First-principles data

Compound; Symmetry; Case; measured; Theory; Remark; Result
FeSi-type RuSi; -; -; -; DFT (r2SCAN); -; "directionally averaged linear thermal expansion coefficient αL at 1000 K 6.3 ×10⁻⁶ K⁻¹; directionally averaged linear thermal expansion coefficient αL at 1300 K 6.4 ×10⁻⁶ K⁻¹"
CaNb2O3(PO4)2; C2/c; conduction-band electrons; -; r2SCAN with spin–orbit coupling; -; "absolute Seebeck coefficient S(T = 300 K) at doping level N = 1e+18 cm⁻³ -680 μV/K; absolute Seebeck coefficient S(T = 300 K) at doping level N = 1e+19 cm⁻³ -481 μV/K; absolute Seebeck coefficient S(T = 300 K) at doping level N = 1e+20 cm⁻³ -284 μV/K; absolute Seebeck coefficient S(T = 300 K) at doping level N = 1e+21 cm⁻³ -96 μV/K"
Ti2FeGa2; I41/amd; -; -; DFT (r2SCAN); -; Weiss temperature θW 18 K
Cu3SF2; Imm2; -; -; DFT (r2SCAN); -; "distance between the nearest copper and fluorine atoms 2.11 Å; distance between the nearest copper and sulfur atoms 2.20 Å"
Al4NPAs2; P-42m; +2% (001) biaxial strain, out-of-plane dimension fixed; -; GFN1-xTB (tight binding); -; "ΔE vs. the undeformed cell 7.291 meV/atom; average in-plane stress (σxx + σyy)/2 (tensile > 0) 2.935 GPa"
ScWB2; P2/c; -; -; DFT (r2SCAN); -; "imaginary part of the interband dielectric function at 3 eV 17; imaginary part of the interband dielectric function at 5 eV 9.9"
Rh2NiCu2Al5; Cm; -; -; SevenNet-l3i5 (machine-learned potential); without LO-TO splitting; highest phonon wavenumber at q = 0 (without LO–TO splitting) 400 cm^-1
TeSe2; R-3m; electrons; -; r2SCAN with spin–orbit coupling; The undoped crystal's own electrons and holes change the coefficient by 10 μV/K or more up to 10¹⁸ per cm³ at 300 K, up to 10¹⁹ at 600 K and up to 10¹⁹ at 900 K, and the second set's often at heavier doping and lower temperature too. Those values hang on the gap, and on giving electrons and holes the same relaxation time. r2SCAN usually makes a gap too narrow. HSE06 gives these bands a gap of 0.25 eV; "maximum PF/τ at 300 K 8.8 ×10¹⁰ W/(m K² s); maximum PF/τ at 600 K 22 ×10¹⁰ W/(m K² s); maximum PF/τ at 900 K 35 ×10¹⁰ W/(m K² s)"
La3Pt3Zn; Cmcm; -; -; DFT (r2SCAN); -; "La 5d orbital occupancy per atom 2.2; occupied La 5d band center relative to the Fermi level -2.59 eV; La 4f orbital occupancy per atom 0.2; occupied La 4f band center relative to the Fermi level -2.47 eV; Pt 5d orbital occupancy per atom 9.0; occupied Pt 5d band center relative to the Fermi level -3.50 eV"
Sr5Pt2Sn; I4/mcm; -; -; DFT (r2SCAN); -; "optical dielectric constant (real part, 633 nm) 1.3; ε2 at 633 nm 15"
CuInSe2; P2/m; -; CuInSe2 (I-42d): formation enthalpy -200 kJ/mol; r2SCAN+rVV10; -; E_f -0.45 eV atom⁻¹
Ti5Ga; P-62m; -; -; DFT (r2SCAN); -; "average QTAIM charge of Ti 0.30 e; average QTAIM charge of Ga -1.48 e"
C14H4S12; P-1; -; -; M06-HF; -; calculated minimum direct band gap 7.112 eV
Sc2InN3; Immm; +0.8% (010) biaxial strain; -; hybrid DFT (HSE06); -; calculated E_gap 2.24 eV
alpha-Mn2V2O7; -; -; -; r2SCAN+U; -; "Pugh's ductility index (B/G) 2.49; vl 5.85 km/s; shear wave velocity 2.99 km/s; Debye sound velocity vD 3.35 km/s; Debye temperature 427 K; theoretical minimum κL 1.2 W/(m·K)"
Tl2PaI4Br2; C2/m; -; -; r2SCAN+rVV10 shifted to the HSE06 gap; -; "index of refraction at 25° to the a-axis for a wavelength of 589 nm 2.06; b-axis refractive index at 589 nm 2.10; 589 nm refractive index for polarization 12° off the c-axis 2.13"